Calculated properties

Formula; Symmetry; Case; Functional; Remark; Result; expt.
ordered Mg2Sn0.5Ge0.5; R-3m; -; HSE06 + spin-orbit coupling; -; "300 K intrinsic carrier concentration 5.9e+17 per cm³; 600 K intrinsic carrier concentration 7.3e+18 per cm³; 900 K intrinsic carrier concentration 2.5e+19 per cm³"; -
BeHBr; Cmc21; -; r2SCAN; -; r2SCAN band gap without spin-orbit coupling 5.47 eV; -
I-42d AgAlS2(101) on R-3m LaCuO2(01-12); -; -; r2SCAN+rVV10 with HSE06 band edges; -; "valence band offset (AgAlS2 relative to LaCuO2) 0.42 eV; conduction band offset (AgAlS2 relative to LaCuO2) -0.20 eV"; -
SmPd3S4; Pm-3n; -; r2SCAN; -; "R at λ = 450 nm 38 %; R at λ = 550 nm 37 %; R at λ = 633 nm 44 %; R at λ = 650 nm 43 %"; -
ordered Cs0.5K0.5LiSnS2; Cm; -; r2SCAN; without LO-TO splitting; highest-frequency Γ mode without LO–TO splitting 454 cm⁻¹; -
β-Li3TaO4; -; under uniaxial strain of +1% in the [001] direction; HSE06; -; "longest O bond length in the first coordination shell 2.254 angstrom; mean transverse normal strain -0.314 %"; -
Ba3Ti2SnO9; P-3m1; -; BLYP; -; conduction-band effective mass 1.39 m_e; -
Mn4N3; Pm-3m; -; r2SCAN; -; magnetic moment per atom 0.02 Bohr magnetons per atom; -
FePd15Cu4; P4/mmm; -; r2SCAN; -; mean atomic volume 14.2 Å³ per atom; -
Li2CaMoCl8; P-1; -; r2SCAN+U+rVV10; -; "energy above the convex hull 40 meV per atom; mass density 2.51 g/cm³"; -
Ga2Se; P-1; -; r2SCAN+rVV10; -; "mass density 5.33 g/cm³; energy above the convex hull of competing phases 48 meV per atom; atomization energy per atom 3.32 eV atom⁻¹; density of states at the Fermi level 0.12 per eV per atom"; Ga2Se (phase not stated): density 5.02 g/cm³
NaHgAs; Fddd; -; r2SCAN+rVV10; -; "modulus of the arsenic nuclear quadrupole coupling e²Qq/h 150 MHz; highest zero-field quadrupole resonance frequency of the As nuclei 79.4 MHz"; -